Calculated properties

| crystal | symmetry | theory | result |
|---|---|---|---|
| La3Ag2Al | P-3m1 | r²SCAN | conventional cell volume (Z = 1) 167.3 Å³ |
| NaAgHgGeSSe3 | P1 | r²SCAN | conventional cell volume (8 atoms) 212.2 Å³ |